DFT results

crystal, symmetry, theory, result
fluorite-type PtSn₂, -, GGA-PBEsol, conventional cell volume 269.3 Å³; number of atoms in the cell 12; volume per atom 22.44 Å³
CaHf₂Ir₂, "Fmmm, No. 69", GGA-PBEsol, conventional cell volume (Z = 4) 429.3 Å³
Ba₂Ca₂O₂SeTe, "P3m1, No. 156", GGA-PBEsol, conventional cell volume (Z = 1) 225.5 Å³
uranium trisilicide (USi₃), "Pm-3m, No. 221", "PET-OMATPES (a learned potential that was trained on r2SCAN), at its own relaxed structure and not DFT's", conventional cell volume (Z = 1) 64.32 Å³; volume per atom 16.08 Å³
Ru₂Co₅Ni₃, "P3m1, No. 156", GGA-PBEsol, conventional cell volume 111.0 Å³; number of formula units Z 1
magnesium germanium nitride (MgGeN₂), "P3m1, No. 156", AM05, conventional cell volume (4 atoms) 47.93 Å³
MoSeTe, "P6₃mc, No. 186", PBE+D3(BJ), conventional cell volume 130.8 Å³; number of formula units Z 2; volume per atom 21.79 Å³
PdPt₄Ni₃, "I4/mmm, No. 139", GGA-PBEsol, conventional cell volume (16 atoms) 213.5 Å³
γ-GaSe, R3m, rVV10, conventional cell volume (hexagonal axes) 307.5 Å³; number of atoms in the cell 12
Sc₃GaO, "Pm-3m, No. 221", DFT-LDA, conventional cell volume 77.20 Å³; number of atoms in the cell 5
PbSn₂Br₂F₄, "Fmm2, No. 42", vdW-DF-cx, conventional cell volume (Z = 4) 751.7 Å³
Sc₃WHf₃N₈, "R-3m, No. 166", r2SCAN meta-GGA, conventional cell volume (hexagonal axes) 534.0 Å³; number of atoms in the cell 45
Ba₂ZrMoO₆, "P4/mmm, No. 123", r2SCAN+U, conventional cell volume (10 atoms) 142.1 Å³; volume per atom 14.21 Å³
LaDyZn2Ga2, P3m1, GGA-PBEsol, conventional cell volume 124.6 Å³; number of formula units Z 1
KNaZnTe₂, "I-4m2, No. 119", HSE06 hybrid DFT, conventional cell volume (10 atoms) 319.4 Å³; volume per atom 31.94 Å³
Cu₅Si₂S, "I4/mmm, No. 139", r2SCAN meta-GGA, conventional cell volume (Z = 2) 218.9 Å³